Calculated properties

SevenNet-l3i5+D3(BJ) (machine-learned potential) predicts that In4TeSe2S (P3m1) has a cell volume V of 243.6 Å³ and a number of formula units Z of 1.